- Ag$_{2}$ZnSiS$_{4}$ [Pc], silver-site strontium, 2a site at x = 0, y = 0.15, z = 0, growth conditions giving the lowest defect formation energy: r²SCAN with HSE06 band edges (remark: further charges may be stable) energy of defect formation with the Fermi level at the gap centre 1.23 eV
- BaHI3O9 [P21/c], interstitial Ba, in equilibrium with the phases into which the crystal would decompose: r²SCAN with HSE06 band edges (remark: further charges may be stable) energy of defect formation with the Fermi level at the gap centre 4.37 eV
- CaMg$_{3}$GeN$_{4}$ [Cm], magnesium-site aluminum, 2a position, fractional coordinates 0.79, 0, 0.15, equilibrated with the crystal's decomposition phases: r²SCAN with HSE06 band edges energy of defect formation with the Fermi level at the gap centre 0.07 eV
- Li(NH$_{3}$)BH$_{4}$ [Pnma], nitrogen-site sulfur, host decomposition products as atomic reservoirs: r²SCAN+rVV10 with HSE06 band edges energy of defect formation with the Fermi level at the gap centre 3.51 eV
- Zr$_{3}$Sn$_{2}$Se$_{8}$ [C2/m], zirconium-site vanadium, 4h position, fractional coordinates 0, 0.26, 0.5, optimal growth conditions for forming this defect: r²SCAN+rVV10 with HSE06 band edges (remark: further charges may be stable) energy of defect formation with the Fermi level at the gap centre 0.34 eV
- CaY2S4 [Pnma], S vacancy, site 4c at 0.03 0.25 0.88, in the growth that favours it most: r²SCAN with HSE06 band edges (remark: further charges may be stable) energy of defect formation with the Fermi level at the gap centre 0.22 eV
- α-Bi2O2(SeO3) [Aem2], Bi vacancy, site 4c at 0.38 0.25 0.47, in the growth that favours it most: r²SCAN+rVV10 with HSE06 band edges (remark: further charges may be stable) energy of defect formation with the Fermi level at the gap centre 1.44 eV
- BiScO$_{3}$ [Pnma], bismuth-site vacancy, Wyckoff 4c, x = 0.11, y = 0.25, z = 0.19, in the chemical potential limit that most favors the defect: r²SCAN with HSE06 band edges (remark: The perfect crystal gains by a distortion that a defect or a carrier set off in another calculation, so it is probably unstable at 0 K, and these numbers are for the undistorted form) energy of defect formation with the Fermi level at the gap centre 1.08 eV
- LiAlSi$_{2}$O$_{6}$ [C2/c], oxygen-site vacancy, Wyckoff site 8f, x = 0.13, y = 0.27, z = 0.7, optimal growth conditions for forming this defect: r²SCAN with HSE06 band edges (remark: further charges may be stable) energy of defect formation with the Fermi level at the gap centre 1.56 eV
- MgHg$_{3}$S$_{4}$ [P$\bar{4}$3m], magnesium-site vacancy, at the chemical potential limit most favorable to the defect: r²SCAN+rVV10 with HSE06 band edges energy of defect formation with the Fermi level at the gap centre 1.42 eV
- MgZn$_{2}$Te$_{3}$ [Cc], zinc-site lithium, 4a site at x = 0.0, y = 0.25, z = 0.5, growth conditions giving the lowest defect formation energy: r²SCAN+rVV10 with HSE06 band edges energy of defect formation with the Fermi level at the gap centre -0.07 eV
- Ga$_{2}$GeTe [I$\bar{4}$2d], tellurium on the germanium site, at the chemical potential limit most favorable to the defect: r²SCAN+rVV10 with HSE06 band edges (remark: further charges may be stable) energy of defect formation with the Fermi level at the gap centre 1.32 eV
- InAsS$_{4}$ [I$\bar{4}$], arsenic on the indium site, at the chemical potential limit most favorable to the defect: r²SCAN+rVV10 with HSE06 band edges energy of defect formation with the Fermi level at the gap centre 0.75 eV
- MgS [R3m], sulfur-site phosphorus, 3a site at x = 0, y = 0, z = 0.31, growth conditions giving the lowest defect formation energy: r²SCAN with HSE06 band edges energy of defect formation with the Fermi level at the gap centre 1.50 eV
- Mg$_{2}$SnGeP$_{4}$ [I$\bar{4}$], magnesium-site aluminum, 2a site at x = 0, y = 0, z = 0, growth conditions giving the lowest defect formation energy: r²SCAN with HSE06 band edges (remark: further charges may be stable) energy of defect formation with the Fermi level at the gap centre 0.34 eV
- Cu$_{3}$N [Pm$\bar{3}$m], nitrogen-site silicon, host decomposition products as atomic reservoirs: r²SCAN with HSE06 band edges energy of defect formation with the Fermi level at the gap centre 3.90 eV
- cubic La$_{2}$O$_{3}$, oxygen self-interstitial, at the chemical potential limit most favorable to the defect: r²SCAN with HSE06 band edges energy of defect formation with the Fermi level at the gap centre -0.50 eV
- In(SeO$_{3}$)(OH) [P$\bar{1}$], oxygen-site chlorine, Wyckoff 2i, x = 0.35, y = 0.88, z = 0.31, growth conditions giving the defect its lowest formation energy: r²SCAN with HSE06 band edges energy of defect formation with the Fermi level at the gap centre 1.66 eV
- β-MgSO$_{4}$, oxygen-site vacancy, 8d site (0.12, 0.07, 0.34), growth conditions most favorable to the defect: r²SCAN with HSE06 band edges (remark: further charges may be stable) energy of defect formation with the Fermi level at the gap centre 0.78 eV
- MgZn2(AsO4)2 [P21/c], interstitial H, in the growth that favours it most: r²SCAN with HSE06 band edges energy of defect formation with the Fermi level at the gap centre 0.38 eV
- MgZnTe$_{2}$ [I$\bar{4}$2d], magnesium-site lithium, at the chemical potential limit most favorable to the defect: r²SCAN+rVV10 with HSE06 band edges energy of defect formation with the Fermi level at the gap centre -0.07 eV
- 1T-PtS2 [P-3m1], N on S's site, in the growth that favours it most: r²SCAN+rVV10 with HSE06 band edges energy of defect formation with the Fermi level at the gap centre 3.75 eV
- MgCd$_{3}$Te$_{4}$ [P$\bar{4}$3m], cadmium-site vacancy, at the chemical potential limit most favorable to the defect: r²SCAN+rVV10 with HSE06 band edges (remark: further charges may be stable) energy of defect formation with the Fermi level at the gap centre 1.35 eV
- YMgAlSe4 [Imma], Se vacancy, site 8i at 0.24 0.25 1.0, in the growth that favours it most: r²SCAN+rVV10 with HSE06 band edges (remark: further charges may be stable) energy of defect formation with the Fermi level at the gap centre 0.38 eV